Simulation summary

[PBE+D3(BJ)-ATM+SOC] HfTa (P3̄m1, no. 164): unit cell volume (4 atoms) = 79.41 Å³
[DFT (PBEsol)] Mn₂CoPt₂Fe₃ (Amm2, no. 38): unit cell volume (Z = 2) = 203.3 Å³
[DFT (r2SCAN)] trigonal Te (P3221): volume of the unit cell (3 atoms) = 108.6 Å³
[SevenNet-0+D3(BJ) (machine-learned potential)] InBiTaSbO8 (Cm): unit cell volume (24 atoms) = 324.7 Å³
[hybrid DFT (HSE06)] gallium(II) oxide (Imm2, no. 44): unit-cell volume = 123.8 Å³, number of atoms in the cell = 8
[PET-MAD-S 1.6 (machine-learned potential)] strontium zinc tungstate (P2₁/c, no. 14): cell volume (Z = 2) = 250.0 Å³
[DFT (PBE)] ScHgGe (F-43m): unit-cell volume = 279.9 Å³, number of formula units Z = 4, volume per atom = 23.32 Å³
[PET-OMat-S (machine-learned potential)] NbSeBr (F4̄3m, no. 216): volume of the unit cell = 1193 Å³, number of formula units Z = 16, volume per atom = 24.85 Å³
[DFT (PBEsol)] B3InP4 (P-4m2): cell volume (Z = 1) = 114.3 Å³
[DFT-LDA] CoNi₃SiGe (P3m1, no. 156): cell volume V = 63.48 Å³, number of formula units Z = 1
[DFT (r2SCAN)] La6NiSn2 (Fm-3m): cell volume = 1120 Å³, number of formula units Z = 4, volume per atom = 31.10 Å³
[DFT (r2SCAN)] Ga2SSe2 (I41md): volume of the unit cell = 553.0 Å³, number of atoms in the cell = 20
[DFT (r2SCAN)] V₅Mn₂Zn₃ (C2/m, no. 12): cell volume = 277.8 Å³, number of formula units Z = 2
[r2SCAN+rVV10] Rb₂BaCl₄ (I4/mmm, no. 139): cell volume V = 579.2 Å³, number of formula units Z = 2
[HSE12] HfAuAl (P6₃/mmc, no. 194): conventional cell volume = 108.0 Å³, number of atoms in the cell = 6, volume per atom = 18.00 Å³
[DFT (r2SCAN)] Sc₆Hf₂N₇ (P3̄m1, no. 164): unit cell volume (Z = 1) = 182.7 Å³, volume per atom = 12.18 Å³